With r²SCAN, we obtain for La2InSn2 (space group P4/mbm) a unit cell volume of 305.4 Å³ and a number of formula units Z of 2.
With r²SCAN, we obtain for Sc5SbSe4 (space group C2/m) a unit cell volume of 427.0 Å³, a number of atoms in the cell of 20 and a volume per atom of 21.35 Å³.
Calculations on Pb3C2Ge (space group P3m1) with GGA-PBEsol yield a unit cell volume of 134.7 Å³, a number of formula units Z of 1 and a volume per atom of 22.45 Å³.
Calculations on HfRuSb (space group F-43m) with r2SCAN+SOC yield a unit cell volume (Z = 4) of 247.9 Å³.
With r²SCAN, we obtain for ordered Hf0.5Zr1.5Ge (space group Fmm2) a unit cell volume of 475.9 Å³ and a number of atoms in the cell of 24.
Calculations on Sc4Mg3Ag3 (space group P63/mmc) with r²SCAN yield a unit cell volume (Z = 2) of 423.6 Å³ and a volume per atom of 21.18 Å³.
With GGA-PBEsol, we obtain for Ti2Nb2N5 (space group Cmcm) a unit cell volume (36 atoms) of 377.6 Å³ and a volume per atom of 10.49 Å³.
With r²SCAN, we obtain for TiOF2 (space group C2/m) a unit cell volume (Z = 4) of 205.6 Å³.
Calculations on InNa3O2 (space group Pmmm) with GGA-PBEsol yield a unit cell volume of 103.2 Å³ and a number of formula units Z of 1.
With PET-OMat-S (machine-learned potential), we obtain for B2Al4Sb3As3 (space group P3m1) a unit cell volume of 275.3 Å³, a number of formula units Z of 1 and a volume per atom of 22.94 Å³.
With HSEsol, we obtain for NbCo3 (space group P63mc) a unit cell volume of 304.6 Å³, a number of atoms in the cell of 24 and a volume per atom of 12.69 Å³.
With PET-OMAD-S+D3(BJ) (machine-learned potential), we obtain for GaP a unit cell volume (8 atoms) of 156.3 Å³.